Q: What does r²SCAN, quasi-harmonic to first order give for monoclinic CrTiO₂N [Cc, no. 9]?
A: The average linear CTE at room temperature (r2SCAN) is 5.3 10⁻⁶/K, the mean linear CTE (300–1000 K, r2SCAN) is 6.7 10⁻⁶/K, the thermodynamic Gruneisen parameter γ_th at room temperature from the r2SCAN meta-GGA is 1.17 and the thermal pressure coefficient αK_T at room temperature calculated with r²SCAN is 3.50 MPa/K.

Q: What does r²SCAN, quasi-harmonic to first order give for monoclinic Ti₄GeSi₃ [P2₁/m, no. 11]?
A: The average linear CTE at room temperature (r2SCAN) is 8.6 10⁻⁶/K, the mean linear CTE (300–1000 K, r2SCAN) is 9.6 10⁻⁶/K, the thermal pressure coefficient αK_T at room temperature calculated with r²SCAN is 3.74 MPa/K, the linear thermal expansion coefficient along the a axis at room temperature (r2SCAN) is 7.1 10⁻⁶/K, the coefficient of thermal expansion α_b in the b direction at room temperature calculated with r2SCAN is 8.3 10⁻⁶/K and the thermal expansion coefficient along the c axis at room temperature calculated with r2SCAN is 10.3 10⁻⁶/K.

Q: What does r²SCAN, quasi-harmonic to first order give for scheelite HfGeO₄?
A: The average linear CTE at room temperature (r2SCAN) is 4.7 10⁻⁶/K, the mean linear CTE (300–1000 K, r2SCAN) is 6.0 10⁻⁶/K, the thermodynamic Gruneisen parameter γ_th at room temperature from the r2SCAN meta-GGA is 1.13, the thermal pressure coefficient αK_T at room temperature calculated with r²SCAN is 3.22 MPa/K, the linear thermal expansion coefficient along the a axis at room temperature (r2SCAN) is 3.4 10⁻⁶/K and the coefficient of thermal expansion α_b in the b direction at room temperature calculated with r2SCAN is 3.4 10⁻⁶/K.

Q: What does r²SCAN, quasi-harmonic to first order give for orthorhombic SrZn₂O₃ [Cmc2₁, no. 36]?
A: The average linear CTE at room temperature (r2SCAN) is 5.1 10⁻⁶/K, the mean linear CTE (300–1000 K, r2SCAN) is 6.5 10⁻⁶/K, the thermodynamic Gruneisen parameter γ_th at room temperature from the r2SCAN meta-GGA is 0.71, the thermal pressure coefficient αK_T at room temperature calculated with r²SCAN is 1.71 MPa/K, the linear thermal expansion coefficient along the a axis at room temperature (r2SCAN) is 3.1 10⁻⁶/K and the coefficient of thermal expansion α_b in the b direction at room temperature calculated with r2SCAN is -3.3 10⁻⁶/K.